{"formula": "silver mercuric iodide", "sg": "I-4", "xc": "r2SCAN+D4, averaged at 300 K", "mean hole mass [mₑ]": 0.95}
{"formula": "Ac2BeSnO6", "sg": "R-3", "xc": "r2SCAN, averaged at 300 K", "mean hole mass [mₑ]": 1.49}
{"formula": "BrSe2Tl5", "sg": "I4/mcm", "xc": "r2SCAN+rVV10, averaged at 300 K", "mean hole mass [mₑ]": 0.26}
{"formula": "Ag2TeI6", "sg": "P-31m", "xc": "r2SCAN+D4, averaged at 300 K", "mean hole mass [mₑ]": 1.44}